First-principles data

With PBEsol, we obtain for Pd2Si in P63/mmc a cell volume V (6 atoms) of 83.16 Å³.
Calculations on MgRuAl in I4mm with r2SCAN yield a volume of the unit cell of 92.34 Å³, a number of atoms in the cell of 6 and a volume per atom of 15.39 Å³.
Calculations on TiRe4OsN2 (titanium rhenium osmium nitride) in P-3m1, trigonal with r2SCAN yield a volume of the conventional unit cell (8 atoms) of 96.64 Å³.
With PET-OMAD-S (machine-learned potential), we obtain for InB2P3 in I-4m2 a cell volume (12 atoms) of 183.4 Å³ and a volume per atom of 15.28 Å³.
With r2SCAN, we obtain for stillwellite-type strontium borophosphate a cell volume (Z = 3) of 278.4 Å³.
With r2SCAN+rVV10, we obtain for C20H56Br in Pm a conventional cell volume of 730.7 Å³, a number of atoms in the cell of 77 and a volume per atom of 9.490 Å³.
Calculations on InFeO3 (indium iron oxide) in R-3, rhombohedral with PBE yield a cell volume V (hexagonal axes) of 352.3 Å³ and a number of formula units Z of 6.
Calculations on Y2GeMoS8 in I-4m2, tetragonal with SevenNet-0 (machine-learned potential) yield a conventional cell volume (24 atoms) of 606.5 Å³.
Calculations on perovskite sodium magnesium hydride with r2SCAN yield a volume of the unit cell (20 atoms) of 219.6 Å³ and a volume per atom of 10.98 Å³.
With PET-MAD-S 1.6 (machine-learned potential), we obtain for In4C3 (indium carbide) in R-3m, rhombohedral a unit-cell volume (hexagonal axes, Z = 3) of 356.4 Å³ and a volume per atom of 16.97 Å³.
With HSE06, we obtain for the Mg-Sc-Ru-Cu compound MgScRuCu in F-43m, cubic a unit cell volume of 253.0 Å³ and a number of formula units Z of 4.
Calculations on hexagonal cadmium(II) selenide with r2SCAN yield a conventional cell volume (Z = 2) of 115.5 Å³ and a volume per atom of 28.86 Å³.
With HSE06, we obtain for wurtzite MgSe in P63mc a unit cell volume of 105.1 Å³ and a number of formula units Z of 2.
With PBEsol, we obtain for the Na-Tm-Hg-Pb compound Na3TmHg2Pb2 in P4/mmm, tetragonal a volume of the unit cell of 205.6 Å³ and a number of atoms in the cell of 8.
Calculations on B3AlN2As2 in Cm, monoclinic with HSE06 yield a conventional cell volume (Z = 2) of 174.1 Å³.
With r2SCAN, we obtain for Ba6ZrSe2S6 in Fm-3m, cubic a unit cell volume (60 atoms) of 2061 Å³.
Calculations on the Zr-Ru-Ir-Al compound ZrRuIrAl in Imm2, orthorhombic with HSE06 yield a volume of the conventional unit cell (8 atoms) of 122.6 Å³ and a volume per atom of 15.32 Å³.
Calculations on BaSrHfTiO6 in Pmmm, orthorhombic with SevenNet-0+D3(BJ) (machine-learned potential) yield a unit cell volume (10 atoms) of 133.7 Å³ and a volume per atom of 13.37 Å³.
Calculations on Ta4WMo in P4/mmm with PET-MAD-S 1.6 (machine-learned potential) yield a cell volume of 103.7 Å³ and a number of formula units Z of 1.
With HSE06, we obtain for SrVNO2 in P4mm, tetragonal a volume of the conventional unit cell of 62.77 Å³, a number of formula units Z of 1 and a volume per atom of 12.55 Å³.
Calculations on AlNO4 in I-4, tetragonal with PBEsol yield a unit-cell volume (12 atoms) of 130.9 Å³ and a volume per atom of 10.91 Å³.
With PET-OMat-S (machine-learned potential), we obtain for SmGd2AlN (samarium gadolinium aluminum nitride) in P4/mmm, tetragonal a unit cell volume (5 atoms) of 115.2 Å³.
With r2SCAN, we obtain for the Fe-Bi compound FeBi2 in Pnnm, orthorhombic a unit-cell volume (6 atoms) of 151.6 Å³.
Calculations on RbCdInI6 (rubidium cadmium indium iodide) in P312, trigonal with SevenNet-l3i5 (machine-learned potential) yield a cell volume (9 atoms) of 441.4 Å³ and a volume per atom of 49.04 Å³.